First-principles data

crystal & method & remark & result \\
\hline
a-Ge$_6$Sb$_{45}$Se$_{49}$ & r2SCAN+rVV10 & a learned potential made the glass; this method failed its lab check; its conductivities tend to be low & thermal conductivity at 100 K from Allen-Feldman theory 0.145 W/(m K); thermal conductivity at 150 K from Allen-Feldman theory 0.153 W/(m K); thermal conductivity at 200 K from Allen-Feldman theory 0.156 W/(m K); thermal conductivity at 250 K from Allen-Feldman theory 0.158 W/(m K); thermal conductivity at 400 K from Allen-Feldman theory 0.159 W/(m K); thermal conductivity at 500 K from Allen-Feldman theory 0.160 W/(m K) \\
a-Al$_{0.62}$Y$_{0.21}$Hf$_{0.17}$O$_{1.585}$ & r2SCAN+rVV10 & a learned potential made the glass; this method failed its lab check; its conductivities tend to be low & thermal conductivity at 600 K from Allen-Feldman theory 1.21 W/(m K) \\
amorphous Hf82Sc13Mg5 oxide & r2SCAN+rVV10 & a learned potential made the glass; this method failed its lab check; its conductivities tend to be low & thermal conductivity at 600 K from Allen-Feldman theory 1.01 W/(m K) \\
a-Zr$_{0.66}$Al$_{0.34}$O$_{1.83}$ & r2SCAN+rVV10 & a learned potential made the glass; this method failed its lab check; its conductivities tend to be low & thermal conductivity at 100 K from Allen-Feldman theory 0.489 W/(m K); thermal conductivity at 150 K from Allen-Feldman theory 0.718 W/(m K); thermal conductivity at 200 K from Allen-Feldman theory 0.888 W/(m K); thermal conductivity at 250 K from Allen-Feldman theory 1.01 W/(m K); thermal conductivity at 400 K from Allen-Feldman theory 1.21 W/(m K); thermal conductivity at 500 K from Allen-Feldman theory 1.27 W/(m K) \\
a-Al$_{0.57}$Si$_{0.36}$P$_{0.07}$O$_{1.75}$ & r2SCAN+rVV10 & a learned potential made the glass; this method failed its lab check; its conductivities tend to be low & thermal conductivity at 100 K from Allen-Feldman theory 0.456 W/(m K); thermal conductivity at 150 K from Allen-Feldman theory 0.658 W/(m K); thermal conductivity at 200 K from Allen-Feldman theory 0.806 W/(m K); thermal conductivity at 250 K from Allen-Feldman theory 0.914 W/(m K); thermal conductivity at 400 K from Allen-Feldman theory 1.10 W/(m K); thermal conductivity at 500 K from Allen-Feldman theory 1.17 W/(m K) \\
amorphous Si61Al15Mg13Ca11 oxynitride with 45% N & r2SCAN+rVV10 & a learned potential made the glass; this method failed its lab check; its conductivities tend to be low & thermal conductivity at 100 K from Allen-Feldman theory 0.466 W/(m K); thermal conductivity at 150 K from Allen-Feldman theory 0.702 W/(m K); thermal conductivity at 200 K from Allen-Feldman theory 0.871 W/(m K); thermal conductivity at 250 K from Allen-Feldman theory 0.994 W/(m K); thermal conductivity at 400 K from Allen-Feldman theory 1.20 W/(m K); thermal conductivity at 500 K from Allen-Feldman theory 1.28 W/(m K) \\
a-Hf$_{0.57}$Si$_{0.24}$Mg$_{0.19}$O$_{1.81}$ & r2SCAN+rVV10 & a learned potential made the glass; this method failed its lab check; its conductivities tend to be low & thermal conductivity at 600 K from Allen-Feldman theory 0.897 W/(m K) \\
a-In$_{0.72}$Ga$_{0.18}$Zn$_{0.1}$O$_{1.45}$ & r2SCAN+rVV10 & a learned potential made the glass; this method failed its lab check; its conductivities tend to be low & thermal conductivity at 600 K from Allen-Feldman theory 0.876 W/(m K) \\
a-In$_{0.76}$Zn$_{0.24}$O$_{1.38}$ & r2SCAN+rVV10 & a learned potential made the glass; this method failed its lab check; its conductivities tend to be low & thermal conductivity at 600 K from Allen-Feldman theory 0.894 W/(m K) \\
a-C$_{0.89}$Si$_{0.11}$ (3.020 g/cc) & r2SCAN+rVV10 & a learned potential made the glass; this method failed its lab check; its conductivities tend to be low & thermal conductivity at 600 K from Allen-Feldman theory 2.42 W/(m K) \\
amorphous In56Sn37Ge7 oxide & r2SCAN+rVV10 & a learned potential made the glass; this method failed its lab check; its conductivities tend to be low & thermal conductivity at 100 K from Allen-Feldman theory 0.435 W/(m K); thermal conductivity at 150 K from Allen-Feldman theory 0.575 W/(m K); thermal conductivity at 200 K from Allen-Feldman theory 0.672 W/(m K); thermal conductivity at 250 K from Allen-Feldman theory 0.739 W/(m K); thermal conductivity at 400 K from Allen-Feldman theory 0.843 W/(m K); thermal conductivity at 500 K from Allen-Feldman theory 0.874 W/(m K) \\
a-Ge$_{20}$S$_{50}$Sb$_7$Te$_{23}$ & r2SCAN+rVV10 & a learned potential made the glass; this method failed its lab check; its conductivities tend to be low & thermal conductivity at 100 K from Allen-Feldman theory 0.131 W/(m K); thermal conductivity at 150 K from Allen-Feldman theory 0.142 W/(m K); thermal conductivity at 200 K from Allen-Feldman theory 0.148 W/(m K); thermal conductivity at 250 K from Allen-Feldman theory 0.152 W/(m K); thermal conductivity at 400 K from Allen-Feldman theory 0.156 W/(m K); thermal conductivity at 500 K from Allen-Feldman theory 0.157 W/(m K) \\